DFT results

Task: estimate the DFT-r2SCAN result for Al2 Ga1 La1 Pd4 (R-3m, No. 166).
Answer: ⟨V$_{Bader}$⟩(La) 22.8 Å³, ⟨V$_{Bader}$⟩(Pd) 22.7 Å³, ⟨V$_{Bader}$⟩(Ga) 11.4 Å³ and ⟨V$_{Bader}$⟩(Al) 8.7 Å³